Computed values

crystal	symmetry	case	theory	remark	result
zinc-blende indium monophosphide	F-43m, no. 216	Cr in an interstitial position	r2SCAN+rVV10 with HSE06 band edges	further charges may be stable	ZPL position for electron capture by a center of charge +2 1.18 eV; Franck–Condon shift for electron capture at charge +2 0.16 eV; mean phonon energy of the q → q − 1 electron-capture transition with q = +2 32 meV; lower bound on the HR factor for electron capture at charge +2 5.0; classical barrier for nonradiative electron capture in the +2 charge state 1.62 eV; PL band maximum ħω_max for radiative capture of a CBM electron in charge state +2 1.02 eV
C9H7NO4Zn	C2/c, no. 15	vacant H site, Wyckoff position 8f (0.23, 0.17, 0.12)	r2SCAN+rVV10 with HSE06 band edges	-	0–0 transition energy for hole capture starting from charge state 0 2.35 eV; lattice relaxation energy for hole capture by the 0 charge state 1.93 eV; ⟨ħω⟩ (h⁺ capture, initial q = 0) 28 meV; lower bound on the Huang–Rhys factor S for hole capture in charge state 0 69.5; classical hole capture barrier (q = 0) 0.02 eV
cooperite (platinous sulfide)	-	Pt interstitial	r2SCAN with HSE06 band edges	further charges may be stable	0–0 transition energy for hole capture starting from charge state 0 1.06 eV; lattice relaxation energy for hole capture by the 0 charge state 0.06 eV; free-to-bound emission peak (radiative hole capture, initial q = 0) 1.01 eV; emission linewidth at 300 K for hole capture by the 0 charge state 0.13 eV
AgAlSeS	Cc, no. 9	S antisite on the Al site	r2SCAN with HSE06 band edges	-	ZPL position for electron capture by a center of charge 0 1.48 eV; Franck–Condon shift for electron capture at charge 0 0.26 eV; mean phonon energy of the q → q − 1 electron-capture transition with q = 0 32 meV; classical barrier for nonradiative electron capture in the 0 charge state 1.44 eV; PL band maximum ħω_max for radiative capture of a CBM electron in charge state 0 1.22 eV; emission FWHM at 300 K for electron capture in charge state 0 0.29 eV
AgZnVO4	I-4, no. 82	vanadium antisite on the Zn site	r2SCAN with HSE06 band edges	further charges may be stable	ZPL position for electron capture by a center of charge +2 2.28 eV; Franck–Condon shift for electron capture at charge +2 0.66 eV; mean phonon energy of the q → q − 1 electron-capture transition with q = +2 73 meV; lower bound on the HR factor for electron capture at charge +2 9.0; PL band maximum ħω_max for radiative capture of a CBM electron in charge state +2 1.62 eV
Sr5Ga6O14	P21/c, no. 14	vacant Ga site, at (0.39, 0.06, 0.21) on a 4e lattice site	r2SCAN with HSE06 band edges	further charges may be stable	0–0 transition energy for hole capture starting from charge state -3 2.40 eV; lattice relaxation energy for hole capture by the -3 charge state 0.91 eV; free-to-bound emission peak (radiative hole capture, initial q = -3) 1.49 eV
In6TeO12	R-3, no. 148	substitutional Mg on the In site	r2SCAN with HSE06 band edges	-	ZPL position for electron capture by a center of charge 0 1.86 eV; Franck–Condon shift for electron capture at charge 0 0.96 eV; mean phonon energy of the q → q − 1 electron-capture transition with q = 0 51 meV; lower bound on the HR factor for electron capture at charge 0 18.8; classical barrier for nonradiative electron capture in the 0 charge state 0.22 eV; PL band maximum ħω_max for radiative capture of a CBM electron in charge state 0 0.91 eV
Ba3Sc(CO3)F7	Cmcm, no. 63	F antisite on the O site, 8g site at (0.1, 0.59, 0.25)	r2SCAN with HSE06 band edges	further charges may be stable	0–0 transition energy for hole capture starting from charge state -1 3.59 eV; lattice relaxation energy for hole capture by the -1 charge state 2.60 eV; ⟨ħω⟩ (h⁺ capture, initial q = -1) 63 meV; classical hole capture barrier (q = -1) 0.09 eV
Tb3WO6(BO3)	P63, no. 173	substitutional Zr on the Tb site	r2SCAN with HSE06 band edges	further charges may be stable	0–0 transition energy for hole capture starting from charge state 0 3.95 eV; lattice relaxation energy for hole capture by the 0 charge state 0.93 eV; ⟨ħω⟩ (h⁺ capture, initial q = 0) 76 meV; lower bound on the Huang–Rhys factor S for hole capture in charge state 0 12.3; classical hole capture barrier (q = 0) 2.43 eV; free-to-bound emission peak (radiative hole capture, initial q = 0) 3.01 eV
α-stannous selenide	Pnma, no. 62	Se interstitial	r2SCAN+rVV10 with HSE06 band edges	further charges may be stable	0–0 transition energy for hole capture starting from charge state -2 0.67 eV; lattice relaxation energy for hole capture by the -2 charge state 0.30 eV; ⟨ħω⟩ (h⁺ capture, initial q = -2) 14 meV; lower bound on the Huang–Rhys factor S for hole capture in charge state -2 21.8; classical hole capture barrier (q = -2) 0.12 eV; free-to-bound emission peak (radiative hole capture, initial q = -2) 0.37 eV
ZnV2O6	Pbcn	N on O's site, site 8d at 0.08 0.12 0.6	r2SCAN with HSE06 band edges	further charges may be stable	ZPL position for electron capture by a center of charge 0 2.00 eV; Franck–Condon shift for electron capture at charge 0 0.77 eV; mean phonon energy of the q → q − 1 electron-capture transition with q = 0 77 meV; lower bound on the HR factor for electron capture at charge 0 10.0; classical barrier for nonradiative electron capture in the 0 charge state 0.50 eV; PL band maximum ħω_max for radiative capture of a CBM electron in charge state 0 1.23 eV
CsPrS2	R-3m	S vacancy	r2SCAN+rVV10 with HSE06 band edges	further charges may be stable	0–0 transition energy for hole capture starting from charge state +1 1.98 eV; lattice relaxation energy for hole capture by the +1 charge state 0.65 eV; ⟨ħω⟩ (h⁺ capture, initial q = +1) 22 meV; lower bound on the Huang–Rhys factor S for hole capture in charge state +1 30.3; classical hole capture barrier (q = +1) 0.67 eV; free-to-bound emission peak (radiative hole capture, initial q = +1) 1.32 eV
strontium thiocyanate	C2/c, no. 15	S antisite on the N site	r2SCAN with HSE06 band edges	-	ZPL position for electron capture by a center of charge +1 2.70 eV; mean phonon energy of the q → q − 1 electron-capture transition with q = +1 35 meV; PL band maximum ħω_max for radiative capture of a CBM electron in charge state +1 1.77 eV
BaPd(SO4)2	C2/m, no. 12	substitutional Cl on the O site, atomic position 4i: 0.36, 0, 0.03	r2SCAN with HSE06 band edges	-	0–0 transition energy for hole capture starting from charge state 0 2.01 eV; classical hole capture barrier (q = 0) 0.07 eV
cubic BaSnO3	Pm-3m	O vacancy	DD-RSH-CAM	further charges may be stable	0–0 transition energy for hole capture starting from charge state +1 3.26 eV; lattice relaxation energy for hole capture by the +1 charge state 0.88 eV; ⟨ħω⟩ (h⁺ capture, initial q = +1) 53 meV; lower bound on the Huang–Rhys factor S for hole capture in charge state +1 16.7; classical hole capture barrier (q = +1) 1.60 eV; free-to-bound emission peak (radiative hole capture, initial q = +1) 2.38 eV
Nb3SBr7	P3m1, no. 156	H in an interstitial position	r2SCAN+rVV10 with HSE06 band edges	-	ZPL position for electron capture by a center of charge +1 0.94 eV; Franck–Condon shift for electron capture at charge +1 0.40 eV; PL band maximum ħω_max for radiative capture of a CBM electron in charge state +1 0.54 eV; emission FWHM at 300 K for electron capture in charge state +1 0.35 eV
M-yttrium orthotantalate	C2/c, no. 15	Y antisite on the Ta site	r2SCAN with HSE06 band edges	further charges may be stable	ZPL position for electron capture by a center of charge -1 4.12 eV; Franck–Condon shift for electron capture at charge -1 1.09 eV; mean phonon energy of the q → q − 1 electron-capture transition with q = -1 50 meV; lower bound on the HR factor for electron capture at charge -1 21.8; classical barrier for nonradiative electron capture in the -1 charge state 2.11 eV; PL band maximum ħω_max for radiative capture of a CBM electron in charge state -1 3.03 eV
rubidium phosphinate	Pnma, no. 62	substitutional F on the O site	r2SCAN with HSE06 band edges	-	0–0 transition energy for hole capture starting from charge state -1 3.74 eV; lattice relaxation energy for hole capture by the -1 charge state 1.68 eV; ⟨ħω⟩ (h⁺ capture, initial q = -1) 63 meV; classical hole capture barrier (q = -1) 0.63 eV; free-to-bound emission peak (radiative hole capture, initial q = -1) 2.05 eV; emission linewidth at 300 K for hole capture by the -1 charge state 0.84 eV
wurtzite aluminium nitride	P63mc, no. 186	substitutional Mg on the Al site	r2SCAN with HSE06 band edges	further charges may be stable	ZPL position for electron capture by a center of charge 0 4.60 eV; Franck–Condon shift for electron capture at charge 0 0.65 eV; mean phonon energy of the q → q − 1 electron-capture transition with q = 0 77 meV; lower bound on the HR factor for electron capture at charge 0 8.5; classical barrier for nonradiative electron capture in the 0 charge state 5.95 eV; PL band maximum ħω_max for radiative capture of a CBM electron in charge state 0 3.95 eV
M'-LuTaO4	P2/c	interstitial Ta	r2SCAN with HSE06 band edges	-	0–0 transition energy for hole capture starting from charge state +4 3.01 eV; lattice relaxation energy for hole capture by the +4 charge state 1.28 eV; ⟨ħω⟩ (h⁺ capture, initial q = +4) 57 meV; lower bound on the Huang–Rhys factor S for hole capture in charge state +4 22.4; free-to-bound emission peak (radiative hole capture, initial q = +4) 1.74 eV
Ca3AsCl3	Pm-3m	Li on Ca's site	r2SCAN+rVV10 with HSE06 band edges	further charges may be stable	ZPL position for electron capture by a center of charge 0 2.15 eV; Franck–Condon shift for electron capture at charge 0 0.60 eV; mean phonon energy of the q → q − 1 electron-capture transition with q = 0 33 meV; lower bound on the HR factor for electron capture at charge 0 18.3; classical barrier for nonradiative electron capture in the 0 charge state 1.01 eV; PL band maximum ħω_max for radiative capture of a CBM electron in charge state 0 1.55 eV
Sr2ScGaO5	Ima2, no. 46	substitutional Ni on the Sc site	r2SCAN with HSE06 band edges	-	ZPL position for electron capture by a center of charge 0 2.41 eV; Franck–Condon shift for electron capture at charge 0 1.08 eV; mean phonon energy of the q → q − 1 electron-capture transition with q = 0 74 meV; lower bound on the HR factor for electron capture at charge 0 14.6; classical barrier for nonradiative electron capture in the 0 charge state 0.42 eV; PL band maximum ħω_max for radiative capture of a CBM electron in charge state 0 1.34 eV
CuNbO3	C2/m	C on O's site, site 4i at 0.13 0 0.44	r2SCAN with HSE06 band edges	further charges may be stable	ZPL position for electron capture by a center of charge +3 1.24 eV; classical barrier for nonradiative electron capture in the +3 charge state 0.12 eV
walstromite (BaCa2Si3O9)	-	substitutional N on the O site, atomic position 2i: 0.14, 0.86, 0.35	r2SCAN with HSE06 band edges	-	ZPL position for electron capture by a center of charge 0 4.40 eV; Franck–Condon shift for electron capture at charge 0 1.41 eV; mean phonon energy of the q → q − 1 electron-capture transition with q = 0 78 meV; lower bound on the HR factor for electron capture at charge 0 18.1; PL band maximum ħω_max for radiative capture of a CBM electron in charge state 0 2.99 eV